Formula	Space group	Method	Remark	Result
thallium(I) iodate (TlIO3)	R3m	DFT-r2SCAN	-	hole self-trapping energy 0.61 eV; depth of the self-trapped hole's level 1.91 eV
BiScS3	R3c	r2SCAN+rVV10	no self-trapped carrier was found	hole self-trapping energy 0.00 eV
indium monosulfide (InS)	Pnnm	DFT-r2SCAN	no self-trapped carrier was found	hole self-trapping energy 0.00 eV
B1 rubidium fluoride	-	DFT-r2SCAN	-	hole self-trapping energy 1.20 eV; depth of the self-trapped hole's level 4.22 eV; hole hopping barrier 0.16 eV